[PET-OMat-S (machine-learned potential)] BiInCdSe [R3m, no. 160]: ΔE_f = -0.26 eV/atom
[r2SCANh] RbTl3Sr8BiNb11O40 [Pm]: calculated electronic band gap = 3.26 eV